Computed values

r2SCAN with HSE06 band edges gives the interface between TaGe2 and BeTe(001) (remark: this method failed a lab check: a barrier's change between two contacts on one III–V crystal; this method failed a lab check: a barrier's change between two nitrides or other such compounds on Si or Ge) an n-type Schottky barrier of 1.75 eV and a p-type Schottky barrier of 0.655 eV.
r2SCAN+rVV10 with HSE06 band edges predicts that β-YF3-structured YF3(111) with a V(110) overlayer has an n-type Schottky barrier of 3.44 eV.
r2SCAN with HSE06 band edges gives NbS on Ge(001) (remark: this method failed its lab check) an n-type Schottky barrier of 0.31 eV and a p-type Schottky barrier of 0.34 eV.
r2SCAN with HSE06 band edges gives the interface between Zr5Pb3 and 3C-SiC(110) (remark: this method failed its lab check) an n-type Schottky barrier of 0.60 eV and a p-type Schottky barrier of 1.62 eV.
r2SCAN+rVV10 with HSE06 band edges predicts that ML HfSe2 supported on Cr(110) (remark: the sheet didn't stay whole; this method failed a lab check: a barrier's change between two contacts, against spectra) has an n-type Schottky barrier of 0.516 eV and a p-type Schottky barrier of 0.62 eV.
r2SCAN with hybrid band edges predicts that an amorphous Nb0.7Si0.3O2.35/Ge7Sn gate stack (remark: a learned potential made the glass; this method failed its lab check) has a conduction-edge offset (insulator relative to the semiconductor) of 1.64 eV and a valence-edge offset (hole barrier) of 4.055 eV.
r2SCAN+rVV10 with HSE06 band edges predicts that YCu5(0001) (P6/mmm) on GaSb(111)A (F-43m) (remark: this method failed a lab check: a barrier's change between two metals on one substrate) has an n-type Schottky barrier of 0.300 eV and a p-type Schottky barrier of 0.315 eV.
r2SCAN+rVV10 with HSE06 band edges gives Cu(100) (Fm-3m) on AgCuS(010) (Cmcm) (remark: this method failed a lab check: a barrier's change between two metals on one substrate) an n-type Schottky barrier of 0.670 eV and a p-type Schottky barrier of 0.459 eV.
r2SCAN+rVV10 with HSE06 band edges gives IrO2(110) (P42/mnm) on BaSnO3(100) (Pm-3m) (remark: this method failed a lab check: a barrier's change between two metals on one substrate) an n-type Schottky barrier of 0.296 eV and a p-type Schottky barrier of 2.29 eV.
r2SCAN with HSE06 band edges predicts that the interface between Sc5Si3 and Si(111), with interfacial Ge (remark: this method failed its lab check) has an n-type Schottky barrier of 0.16 eV and a p-type Schottky barrier of 0.96 eV.
r2SCAN+rVV10 with HSE06 band edges gives Pd(100) (Fm-3m) on BiGaO3(100) (Pcca), fit 3 (remark: this method failed a lab check: a barrier's change between two metals on one substrate) an n-type Schottky barrier of 0.944 eV and a p-type Schottky barrier of 2.00 eV.
r2SCAN+rVV10 with HSE06 band edges predicts that ML GeS supported on Re(10-10) (remark: the sheet didn't stay whole; this method failed a lab check: a barrier's change between two contacts, against spectra) has an n-type Schottky barrier of 0.756 eV and a p-type Schottky barrier of 1.643 eV.